DFT results

Nb2HfYGe2 [P4mm] | r²SCAN | bulk resistivity at room temperature 39.8 μΩ-cm
Cu2Sb [P4/nmm] | PBEsol+SOC | bulk resistivity at room temperature 9.5 μΩ-cm
Ba2ZnIn3 [Cm] | r²SCAN | bulk resistivity at room temperature 62.0 μΩ-cm
IrSr2 [Fm-3m] | r²SCAN | bulk resistivity at room temperature 43.0 μΩ-cm
Li2IrIn [F-43m] | PBEsol+SOC | bulk resistivity at room temperature 9.3 μΩ-cm
TiNbSnC [P-3m1], on the lattice of TiNbGaC | r²SCAN | bulk resistivity at room temperature 15.4 μΩ-cm
Ca2Cu3Si [R-3m] | r²SCAN | bulk resistivity at room temperature 23.4 μΩ-cm
Pt2Ge [I4/mmm] | r²SCAN | bulk resistivity at room temperature 5.9 μΩ-cm
Ag5ScSi [P4/mmm] | r²SCAN | bulk resistivity at room temperature 22.7 μΩ-cm
In3AgSr2 [Cm] | r²SCAN | bulk resistivity at room temperature 44.0 μΩ-cm
GaPtYSr [Amm2] | GGA-PBEsol | bulk resistivity at room temperature 68.8 μΩ-cm
NiCoSi4 [R-3m] | r²SCAN | bulk resistivity at room temperature 6.4 μΩ-cm